Crystal, Theory, Remark, Result
Fm-3m Pt(111) on Pmc21 AlInN2(010) [wurtzite (10-10)], r2SCAN+rVV10, this method failed a lab check: work of separation, work of separation 2.77 J/m²
P42/mnm MgF2(110) on R-3 ZnPtF6(01-12), r2SCAN+rVV10, -, work of separation 0.300 J/m²; minimum atom–atom distance between film and substrate 2.06 Å; interfacial dipole -0.272 eV
fcc platinum(111) with an A15 Nb3Au(111) overlayer, r2SCAN+rVV10, -, work of separation 5.26 J/m²; minimum atom–atom distance between film and substrate 2.54 Å; contact potential difference -1.86 eV
R-3m GeSb2Te4(0001) on P63/mmc K3P(0001), r2SCAN+rVV10, -, work of separation 0.47 J/m²; minimum atom–atom distance between film and substrate 3.41 Å; interfacial dipole 2.15 eV